Computed values

compound & space group & method & result \\
\hline
indium gallium phosphide In4GaP5 & I-4m2 & r2SCAN & cell volume (20 atoms) 492.0 Å³ \\
CaTa2O6 & P4/mmm & MACE-MPA-0 (machine-learned potential) & volume of the unit cell 124.1 Å³; number of formula units Z 1 \\
BiVC2 & P3m1 & PBE+D3(BJ) & unit cell volume (8 atoms) 122.5 Å³; volume per atom 15.32 Å³ \\
Ba7Ca5 & C2/m & r2SCAN & unit-cell volume (Z = 2) 1360 Å³ \\